With r2SCAN+U, we obtain for CuGeTeO6 (C2/c) a Cu-site V$_{zz}$ of 22.0 ×10²¹ V/m², an electric field gradient asymmetry η at the copper nucleus of 0.76, a modulus of the copper nuclear quadrupole coupling e²Qq/h of 117 MHz, a position of the highest-frequency peak in the copper NQR spectrum of 64.0 MHz, a Ge-site V$_{zz}$ of -5.18 ×10²¹ V/m² and an electric field gradient asymmetry η at the germanium nucleus of 0.59.
With r2SCAN, we obtain for La$_{2}$Rh$_{4}$GeSb$_{3}$ (P-4m2) a La-site V$_{zz}$ of 1.51 ×10²¹ V/m², an electric field gradient asymmetry η at the lanthanum nucleus of 0.68, a modulus of the lanthanum nuclear quadrupole coupling e²Qq/h of 7.54 MHz, a position of the highest-frequency peak in the lanthanum NQR spectrum of 1.54 MHz, a Ge-site V$_{zz}$ of -8.00 ×10²¹ V/m² and an electric field gradient asymmetry η at the germanium nucleus of 0.00.